First-principles data

monoclinic hafnium(IV) oxide (P2$_1$/c, No. 14), Mg on the Hf site neighboring Al on the Hf site / hybrid DFT (HSE06) (remark: the host may rearrange around Al_Hf–Mg_Hf(0); the host may rearrange around Al_Hf(+1); the host may rearrange around Mg_Hf(+2)) / association energy (energy released on pairing) for Fermi level at the host's own trapped hole's level: 0.18 eV
corundum (aluminum(III) oxide), Al-site vacancy neighboring Zn on the Al site / DFT (r2SCAN) (remark: Zn_Al–v_Al can rearrange into a lower defect; v_Al can rearrange into a lower defect) / association energy (energy released on pairing) for $\mathrm{Zn_{Al}}^{-1}$ + $\mathrm{V_{Al}}^{0}$ ⇌ ($\mathrm{Zn_{Al}}$-$\mathrm{V_{Al}}$)$^{-1}$: 0.36 eV / association energy (energy released on pairing) for $\mathrm{Zn_{Al}}^{-1}$ + $\mathrm{V_{Al}}^{-1}$ ⇌ ($\mathrm{Zn_{Al}}$-$\mathrm{V_{Al}}$)$^{-2}$: -0.01 eV / association energy (energy released on pairing) for $\mathrm{Zn_{Al}}^{-1}$ + $\mathrm{V_{Al}}^{-2}$ ⇌ ($\mathrm{Zn_{Al}}$-$\mathrm{V_{Al}}$)$^{-3}$: -0.33 eV